Calculated properties

With r2SCAN+rVV10, we obtain for I4/mmm In(101) on P4/nmm LaCuOSe(100) (remark: this method failed a lab check: work of separation) a work of separation of 0.76 J/m².
Calculations on LaTe(100) [Fm$\bar{3}$m]/K$_{2}$MgH$_{4}$(001) [I4/mmm] with r2SCAN+rVV10 (remark: this method failed a lab check: work of separation) yield a work of separation of 0.29 J/m².
With r2SCAN+rVV10, we obtain for FeAl$_{3}$Si$_{2}$(001) [Pbcn]/SrCuAs(10$\bar{1}$0) [P6$_{3}$/mmc] (remark: this method failed a lab check: work of separation) a work of separation of 1.89 J/m².
With r2SCAN+rVV10, we obtain for CdF$_{2}$(110) [Fm$\bar{3}$m]/Ca$_{3}$WO$_{6}$(010) [P2$_{1}$/c], fit 2 a work of separation of 1.69 J/m², a shortest distance across of 2.15 Å and an interface dipole of -1.07 eV.
Calculations on P63/mmc Cd(0001) on P63/mmc Zn(0001) with r2SCAN+rVV10 yield a work of separation of 0.833 J/m², a shortest distance across of 2.99 Å and a contact potential of -0.447 eV.
With r2SCAN+rVV10, we obtain for Cmcm CaSO4(100) on R-3m BaGeF6(11-20) a work of separation of 0.29 J/m², a shortest distance across of 2.44 Å and an interface dipole of 0.18 eV.
Calculations on P42/mnm Bi2MgO6(100) on Fm-3m CdO(100) with r2SCAN+rVV10 yield a work of separation of 0.76 J/m² and a shortest distance across of 2.36 Å.
With r2SCAN+rVV10, we obtain for P42/mnm SnO2(100) on I41/a HfGeO4(001) a work of separation of 0.763 J/m², a shortest distance across of 1.79 Å and an interface dipole of 0.683 eV.
Calculations on P4/mmm TiAlN2(001) [rock salt (100)] on Ccce AuSn4(010) with r2SCAN+rVV10 yield a work of separation of 1.57 J/m², a shortest distance across of 2.50 Å and a contact potential of -2.72 eV.
With r2SCAN+rVV10, we obtain for Fm-3m PbSe(110) on R-3c LaAlO3(11-20) a work of separation of 0.616 J/m², a shortest distance across of 2.47 Å and an interface dipole of -0.238 eV.
With r2SCAN+rVV10, we obtain for BiVO$_{4}$(010) [C2/c]/NdN(100) [Fm$\bar{3}$m] a work of separation of 1.05 J/m², a shortest distance across of 2.53 Å and an interface dipole of 1.45 eV.
With r2SCAN+rVV10, we obtain for Pnma Ni2Si(101) on P-3m1 CaZn2As2(0001) (remark: this method failed a lab check: work of separation) a work of separation of 1.74 J/m².
Calculations on CeO$_{2}$(111) [Fm$\bar{3}$m]/BaSe(100) [Fm$\bar{3}$m] with r2SCAN+rVV10 yield a work of separation of 0.526 J/m², a shortest distance across of 2.68 Å and an interface dipole of 0.328 eV.
Calculations on Ag$_{2}$SO$_{4}$(011) [Fddd]/LaOF(100) [P4/nmm] with r2SCAN+rVV10 yield a work of separation of 1.19 J/m², a shortest distance across of 2.06 Å and an interface dipole of 1.99 eV.
With r2SCAN+rVV10, we obtain for Ba$_{3}$P$_{2}$O$_{8}$(01$\bar{1}$5) [R$\bar{3}$m]/AlGa$_{3}$N$_{4}$(010) [Cm] [wurtzite (11-20)] a work of separation of 0.95 J/m², a shortest distance across of 1.82 Å and an interface dipole of -1.22 eV.
With r2SCAN+rVV10, we obtain for NaCl(100) [Fm$\bar{3}$m]/AlP(100) [F$\bar{4}$3m] a work of separation of 0.54 J/m², a shortest distance across of 2.77 Å and an interface dipole of -2.42 eV.
Calculations on RuAs$_{2}$(010) [Pnnm]/CaCrO$_{4}$(110) [I4$_{1}$/amd] with r2SCAN+rVV10 yield a work of separation of 1.02 J/m², a shortest distance across of 2.25 Å and an interface dipole of -0.02 eV.
With r2SCAN+rVV10, we obtain for C2/m TaSb2(001) on P63mc ZnO(11-20) (remark: this method failed a lab check: work of separation) a work of separation of 2.05 J/m².
Calculations on Fm-3m Ir(100) on Fm-3m TiC(100) with r2SCAN+rVV10 yield a work of separation of 4.03 J/m², a shortest distance across of 2.10 Å and a contact potential of 1.12 eV.
With r2SCAN+rVV10, we obtain for P21/m Nb2Se3(10-1) on P63/mmc Hf2S(0001) a work of separation of 2.86 J/m², a shortest distance across of 2.66 Å and a contact potential of 0.375 eV.
Calculations on Ag$_{2}$BaGeS$_{4}$(100) [I$\bar{4}$2m]/GaAs(111)B [F$\bar{4}$3m] with r2SCAN+rVV10 yield a work of separation of 0.524 J/m², a shortest distance across of 2.32 Å and an interface dipole of 0.279 eV.
With r2SCAN+rVV10, we obtain for WN(10$\bar{1}$2) [P$\bar{6}$m2]/Cu(100) [Fm$\bar{3}$m] a work of separation of 4.11 J/m², a shortest distance across of 2.50 Å and a contact potential of -0.18 eV.
With r2SCAN+rVV10, we obtain for Pm-3m TiRu(110) on R-3c LaAlO3(11-20) (remark: this method failed a lab check: work of separation) a work of separation of 2.36 J/m².
With r2SCAN+rVV10, we obtain for AlInP$_{2}$(100) [P$\bar{4}$m2] [zincblende (110)]/SrMg$_{2}$As$_{2}$(0001) [P$\bar{3}$m1] a work of separation of 0.91 J/m², a shortest distance across of 2.47 Å and an interface dipole of 1.24 eV.
With r2SCAN+rVV10, we obtain for Fd-3m ZnGa2O4(110) on Pnma LaInO3(001) a work of separation of 2.41 J/m², a shortest distance across of 1.84 Å and an interface dipole of 1.32 eV.
With r2SCAN+rVV10, we obtain for SrCN$_{2}$(01$\bar{1}$2) [R$\bar{3}$m]/MgBr$_{2}$(0001) [P$\bar{3}$m1] a work of separation of 0.21 J/m², a shortest distance across of 3.24 Å and an interface dipole of 0.07 eV.
Calculations on C2/c Al2Ge2O7(100) on Pnma SrCaSi(001) with r2SCAN+rVV10 yield a work of separation of 2.07 J/m², a shortest distance across of 2.21 Å and an interface dipole of 1.63 eV.
Calculations on Fm-3m NbN(100) on Pm-3m ScRh3(100) with r2SCAN+rVV10 yield a work of separation of 3.46 J/m², a shortest distance across of 2.15 Å and a contact potential of -1.69 eV.
Calculations on HgCdTe$_{2}$(112) [P$\bar{4}$m2] [zincblende (110)]/ZrO$_{2}$(100) [P4$_{2}$/nmc] with r2SCAN+rVV10 yield a work of separation of 0.47 J/m², a shortest distance across of 2.27 Å and an interface dipole of 1.12 eV.
With r2SCAN+rVV10, we obtain for HfH$_{2}$(101) [I4/mmm]/Ca$_{3}$VN$_{3}$(010) [Cmcm] (remark: this method failed a lab check: work of separation) a work of separation of 1.17 J/m².
With r2SCAN+rVV10, we obtain for the Pd(111)–Sc$_{2}$O$_{3}$(110) (bixbyite type) interface (remark: this method failed a lab check: a work of adhesion's change between two substrates) a work of separation of 1.39 J/m², a work of adhesion (at most twice the metal's surface energy) of 1.39 J/m² and a contact angle of 105 degrees.
Calculations on Zr$_{5}$Te$_{4}$(110) [I4/m]/GdGaO$_{3}$(001) [Pnma] with r2SCAN+rVV10 (remark: this method failed a lab check: work of separation) yield a work of separation of 1.29 J/m².